Calculated properties

We ran r2SCAN+rVV10 on triclinic C13H14N2O4 (space group P-1) and found that its number of 2p electrons per nitrogen atom in filled states is 3.4 and its band center ε_2p − E_VBM of occupied N states is -5.34 eV.

When monoclinic Li2YBiTe4 (space group P2/m) is calculated with r2SCAN+rVV10, the m_e* is 0.32 m_e.

When monoclinic InRhF6 (space group C2/m) is calculated with r2SCAN+rVV10, the vibrational Helmholtz free energy at 50 K is 55 meV per atom, the vibrational Helmholtz free energy at 100 K is 53 meV per atom, the vibrational Helmholtz free energy at 200 K is 40 meV per atom, the vibrational Helmholtz free energy at 298 K is 19 meV per atom, the vibrational Helmholtz free energy at 600 K is -83 meV per atom and the vibrational Helmholtz free energy at 1000 K is -275 meV per atom.

We ran r²SCAN on orthorhombic TiRuSi (space group Pnma) (remark: without LO-TO splitting) and found that its maximum zone-center phonon frequency (no LO-TO splitting) is 437 1/cm.

When interstitial lithium (Li_i) in orthorhombic pentalithium aluminate (Li5AlO4) (space group Pbca) (at the allowed chemical potentials that minimize its formation energy) is calculated with r2SCAN with HSE06 band edges (remark: further charges may be stable), the formation energy (E_F = E_g/2) is -0.62 eV.

When Nb2CrPt9 (space group P4/mmm) is calculated with r²SCAN, the EFG tensor eigenvalue V_zz for Nb is -0.19 ×10²¹ V/m², the Nb-site field-gradient asymmetry parameter is 0.00, the absolute value of the nuclear quadrupole coupling constant of niobium is 1.44 MHz, the highest nuclear quadrupole resonance frequency of niobium is 0.240 MHz, the EFG tensor eigenvalue V_zz for Cr is -2.14 ×10²¹ V/m² and the Cr-site field-gradient asymmetry parameter is 0.00.

We ran r2SCAN+U on tetragonal Ba2HoCu3O6 (space group P4/mmm) (remark: 4f levels left out) and found that its ΔE_hull is 0.0 meV per atom, its ρ_calc is 6.87 g/cc and its total mag. moment w/o 4f contribution is 0.00 μB per formula unit.

When Ti4GaSn (space group C2/m) is calculated with r²SCAN, the ε_2^inter(3 eV) is 18 and the ε_2^inter(5 eV) is 9.7.

When cubic C (110)/monoclinic Ba3As14 (010) is calculated with r2SCAN+rVV10 with HSE06 band edges, the band offset VBM(C) − VBM(Ba3As14) is -0.30 eV and the band offset CBM(C) − CBM(Ba3As14) is 3.24 eV.

We ran HSE06 on monoclinic Cu2HfTeSeS (space group C2/m) and found that its calculated band-gap energy is 0.78 eV.

When tetragonal Sr2CaPt4Sb3 (space group P-4m2) is calculated with r²SCAN, the Re(ε) at 633 nm is -0.95 and the imaginary relative permittivity (2nk) at 633 nm is 10.

We ran r2SCAN with HSE06 band edges on the hydrogen interstitial (H_i) in orthorhombic Ag2CdSiS4 (space group Pmn2_1) (at the allowed chemical potentials that minimize its formation energy) and found that its formation energy in the +1 charge state with the Fermi level at the valence band maximum is 0.38 eV and its formation energy in the -1 charge state with the Fermi level at the valence band maximum is 3.42 eV.

When Li2Cu2O(SO4)2 (space group P42) is calculated with r²SCAN, the average on-site IFC (Li) is 61 N/m, the average on-site IFC (Cu) is 211 N/m, the average on-site IFC (S) is 1230 N/m and the average on-site IFC (O) is 352 N/m.

We ran r2SCAN with HSE06 band edges on an oxygen vacancy defect (VO) in tetragonal Ag3BiO3 (space group I4_1) (8b lattice site, (x, y, z) = (0.04, 0.91, 0.66), host decomposition phases as chemical reservoirs) (remark: further charges may be stable) and found that its formation energy in the +2 charge state with the Fermi level at the valence band maximum is -0.14 eV, its formation energy in the +1 charge state with the Fermi level at the valence band maximum is 0.88 eV, its formation energy in the 0 charge state with the Fermi level at the valence band maximum is 1.94 eV, its formation energy in the -1 charge state with the Fermi level at the valence band maximum is 4.39 eV and its formation energy in the -2 charge state with the Fermi level at the valence band maximum is 6.14 eV.

When Te in dilute solid solution in E-phase TiNiSi is calculated with r²SCAN (remark: it replaces Si), the solution energy at the solubility limit is 1.22 eV and the solute-induced volume change is 10.0 Å³ per solute atom.

When monoclinic Ca2MoF8 (space group C2/m) (temp. 300 K) is calculated with r2SCAN+U, the lattice thermal conductivity (κ_l) along [100] is 2.2 W/m·K, the κ_L along b is 4.5 W/m·K and the LTC along the c-axis is 2.1 W/m·K.

We ran LAK on Zr2TaSi2 (space group P4/mbm) and found that its mean density of states in a window of roughly ±0.4 eV centred on E_F is 0.422 states/eV per atom.

We ran PBEsol+DMFT on orthorhombic ScCoIr2B2 (space group Cccm) and found that its largest screened d-shell local moment in the paramagnetic phase is 0.199 μ_B, its largest instantaneous d-shell magnetic moment is 1.425 μ_B and its mass enhancement factor is 1.211.

When Ba2BiMnS5 (space group Cmc21) is calculated with r2SCAN+rVV10 shifted to the HSE06 gap, the calculated onset energy in excess of the band gap E_g is 0.18 eV, the direct absorption onset at α = 10 μm⁻¹ is 0.89 eV, the direct absorption coefficient at 589 nm is 11 per μm and the limiting efficiency of a 0.5-micrometre-thick solar cell based on the direct absorption spectrum is 17.6 %.

We ran r²SCAN on the hydrogen-aluminum pair (H_i–Al_Zr) in HZO (HfZrO4) (space group Pc) (ordered alloy) and found that its binding energy E_b (Al_Zr^{0} + H_i^{1+} -> (Al_Zr–H_i)^{1+}, positive means attraction) is 0.36 eV, its binding energy E_b (Al_Zr^{1-} + H_i^{1+} -> (Al_Zr–H_i)^{0}, positive means attraction) is 0.78 eV and its binding energy E_b (Al_Zr^{1-} + H_i^{1-} -> (Al_Zr–H_i)^{2-}, positive means attraction) is -0.01 eV.

We ran r2SCAN+U on monoclinic Sr2NiF7 (space group P2_1/c) and found that its magnetic moment is 0.10 μB/atom.

When Pd2PtSe6 (space group R-3) is calculated with rVV10, the formation energy from the elements is -0.29 eV per atom.

When tetragonal In4Ga3AlAs8 (space group P-4m2) is calculated with GGA-PBEsol, the lowest ω_opt(Γ) (< 0 if imaginary) is 34.45 1/cm, the average κ_L at room temperature is 14.81 W/m·K, the 300 K lattice thermal conductivity (LTC) transverse to the c axis is 16.55 W/m·K, the c-axis component of the lattice thermal conductivity tensor at room temperature is 11.34 W/m·K and the mean phonon thermal conductivity κ_ph at room temperature, excluding phonon-isotope scattering is 14.86 W/m·K.

When a (01-15)-oriented rhombohedral Dy3S2 surface (space group R-3m) is calculated with r²SCAN (remark: on (01−15), next to Dy), the DFT-r2SCAN energy of side-by-side H2 dissociation products is -2.14 eV.

We ran r2SCAN+rVV10 on hexagonal K6CoS4 (space group P6_3mc) and found that its elastic shear modulus is 13.4 GPa, its Young's modulus E is 34.4 GPa, its lateral contraction ratio ν is 0.29, its ρ_calc is 2.27 g/cc, its bulk modulus is 26.6 GPa and its universal elastic anisotropy (A_U) is 0.13.

When tetragonal BaRhCoSb2 (space group I-4m2) is calculated with GGA-PBEsol, the lowest ω_opt(Γ) (< 0 if imaginary) is 51.69 1/cm.

We ran r²SCAN on orthorhombic Ni3Pt (space group Pmm2) and found that its average Ni Bader charge is 0.19 e and its average Pt Bader charge is -0.57 e.

When a scandium vacancy defect (VSc) in rhombohedral ScSiSe3 (space group R-3) (at the allowed chemical potentials that minimize its formation energy) is calculated with r2SCAN+rVV10 with HSE06 band edges, the formation energy in the -2 charge state with the Fermi level at the valence band maximum is 5.73 eV and the formation energy in the -3 charge state with the Fermi level at the valence band maximum is 6.86 eV.

We ran r2SCAN with HSE06 band edges on an aluminum-for-titanium substitution (AlTi) in monoclinic TiGeO4 (space group P2_1/c) (remark: further charges may be stable) and found that its photoluminescence linewidth at room temperature for recombination of a conduction-band electron with the defect in charge state 0 is 0.64 eV.

When orthorhombic BaCu2O4 (space group Cmmm) is calculated with r2SCAN+U, the magnetic moment is 0.00 μB/atom.

We ran SevenNet-0 (machine-learned potential) on monoclinic Hg5S4Se (space group Cm) and found that its lowest ω_opt(Γ) (< 0 if imaginary) is 21.05 1/cm.

We ran HSE12 on rhombohedral LaCdPS (space group R-3m) and found that its calculated lowest direct bandgap is 1.682 eV.